Within r²SCAN, Mn3Pt12Au (space group P4/mmm) is found to have a manganese 3d occupation number per atom of 5.5, a Mn 3d-band center vs. EF (occupied states) of -2.90 eV, a platinum 5d occupation number per atom of 9.0, a Pt 5d-band center vs. EF (occupied states) of -3.38 eV, a gold 5d occupation number per atom of 9.6 and an Au 5d-band center vs. EF (occupied states) of -4.51 eV.

Within r²SCAN, SnTa2TeO10 (space group P1) is found to have a crystallographic density Dx of 7.68 g cm⁻³, an E_hull (compound itself excluded from the hull) of 32 meV per atom and a cohesive energy Ec of 5.71 eV per atom.

Within r²SCAN, Th3Pd4 (space group R-3) is found to have a bulk modulus B0 of 110 GPa.

C5H10N2O6 (space group P21) (under 2 GPa) was studied in HSE06+D3(BJ), where its theoretical bandgap equals 6.54 eV.

Mg2BeHgZn2Te6 (space group C2) (under +2.25% shear between [100] and [010]) was studied in r²SCAN, where its static k value equals 10.6.

Within r²SCAN+rVV10, SnSb2Te4 (space group R-3m) is found to have a formation energy per atom of -0.18 eV per atom. Experimentally, SnSb2Te4 (R-3m) has a formation enthalpy of -140.4 kJ/mol (298 K, EMF).

Within r²SCAN, La2IrTe (space group R-3m) is found to have a crystallographic density Dx of 8.172 g cm⁻³, an avg. NN distance rNN of 3.038 Å, a lattice constant a of 4.301 Å, a lattice parameter c of 22.74 Å and an avg. NN distance at the Ir site (6 neighbors) of 2.942 Å.

Ni2Cu3 (space group R-3m) was studied in r²SCAN, where its net magnetic moment μ equals 0.00 μB/atom.

Rb3TeF7 (space group P4/mbm) was studied in r²SCAN, where its energy above the ground-state hull equals 57 meV per atom, its cohesive energy Ec equals 3.60 eV per atom, its crystallographic density Dx equals 4.03 g cm⁻³ and its DFT+SOC formation energy equals -2.619 eV per atom.

LaRhGa (space group P4/nmm) was studied in r²SCAN, where its formation energy per atom equals -0.84 eV per atom.

LaIr2Si (space group I41/amd) was studied in r²SCAN, where its C11 equals 258 GPa, its C12 equals 113 GPa, its C13 equals 130 GPa, its C33 equals 272 GPa, its C44 equals 60.6 GPa and its C66 equals 93.0 GPa.

ordered Mg0.5Cd0.25Zn0.25Te (space group I-4) was studied in a search for surface states (r²SCAN) (remark: may differ on a face or cut of like energy), where its theoretical part of the energy gap Eg taken up by surface states equals 0.01 eV, its theoretical intrusion of filled surface bands into the bulk gap equals 0.01 eV and its theoretical intrusion of empty surface bands into the bulk gap equals 0.00 eV.